Simulation summary

| Crystal | Space group | Theory | Cell volume V [Å³] | Number of atoms in the cell |
|---|---|---|---|---|
| perovskite YGaO3 | Pnma | MACE-MPA-0 (machine-learned potential) | 227.7 | 20 |